DFT results

Compound & Space group & Case & Functional & Remark & Result \\
\hline
BaAuPuTe3 & Cmcm & - & r2SCAN+rVV10 & - & calculated direct band gap 0.41 eV; bandgap calculated with spin–orbit coupling (SOC) 0.24 eV \\
At1 O2 Sb1 & Cmcm, #63 & +2% equibiaxial strain in (001), other strain components zero & r2SCAN+D3(BJ) & doubtful & average DOS within approximately ±0.2 eV of the Fermi level 0.373 states/eV per atom \\
Cs2Cu3TiF12 & P21/c & - & DFT (r2SCAN) & - & electron effective mass along the b axis 6.9 mₑ; electron effective mass along [001] 10 mₑ \\
IrMoO₅ (iridium molybdenum oxide) & Amm2, #38 & point defect Ta_{Ir}, sublattice concentration 1/4 & DFT-PBEsol & doubtful & average DOS within approximately ±0.4 eV of the Fermi level 0.345 states/eV per atom \\